Calculated properties

Ge13Sb13Te32 (P1) / r2SCAN+rVV10 / convex hull distance ΔE_hull: 66 meV per atom / cohesion energy: 2.96 eV per atom / N(EF): 0.16 per eV per atom / unenhanced Sommerfeld coefficient γ: 21.5 mJ/(mol K²) / ρ_calc: 6.09 g cm⁻³ / DFT+SOC formation energy: -0.032 eV per atom
LaY2Cu2Ga2 (R-3m) / DFT (r2SCAN) / convex hull distance ΔE_hull: 72 meV per atom / cohesion energy: 4.11 eV per atom / N(EF): 0.39 per eV per atom / unenhanced Sommerfeld coefficient γ: 6.37 mJ/(mol K²) / ρ_calc: 6.09 g cm⁻³
Hf2Sn (I4/mmm) / DFT (r2SCAN) / minimum optical phonon frequency ω_min at the Γ point (imaginary modes negative): 146.3 cm⁻¹ / coefficient of linear expansion at 300 K averaged over the three principal axes: 8.433 10⁻⁶/K / linear thermal expansivity normal to the c-axis at 300 K: 5.491 10⁻⁶/K / c-axis coefficient of thermal expansion (CTE) at 300 K: 14.32 10⁻⁶/K / macroscopic Grüneisen parameter at 300 K: 1.626 / heat capacity at 300 K under constant pressure: 74.43 J/(mol K)
Ba2AgGa7 (P-4m2) / DFT (r2SCAN) / convex hull distance ΔE_hull: 7 meV per atom / cohesion energy: 3.15 eV per atom / N(EF): 0.34 per eV per atom / unenhanced Sommerfeld coefficient γ: 7.9 mJ/(mol K²) / ρ_calc: 6.40 g cm⁻³
WCoB metallic glass (atomic ratio W:Co:B = 58:5:37) / DFT (r2SCAN) (remark: a learned potential made the glass) / vibrational entropy at 300 K: 3.09 k_B per atom / zero-point vibrational energy: 55.6 meV per atom
V2Se (P4/nmm) / PBEsol+DMFT / Sommerfeld coefficient γ: 7.212 mJ/(mol K²)
Sc5NiTe2 (Pbam) / DFT (r2SCAN) / convex hull distance ΔE_hull: 80 meV per atom / cohesion energy: 4.41 eV per atom / N(EF): 0.83 per eV per atom / unenhanced Sommerfeld coefficient γ: 15.68 mJ/(mol K²) / ρ_calc: 5.09 g cm⁻³ / DFT+SOC formation energy: -0.740 eV per atom
La4CoCd (F-43m) / DFT (r2SCAN) / convex hull distance ΔE_hull: 5 meV per atom / cohesion energy: 3.74 eV per atom / N(EF): 0.79 per eV per atom / unenhanced Sommerfeld coefficient γ: 11.22 mJ/(mol K²) / ρ_calc: 6.94 g cm⁻³